DFT results

hcp Fe; DFT-r2SCAN; interband ε2 (3 eV) 17; interband ε2 (5 eV) 6.1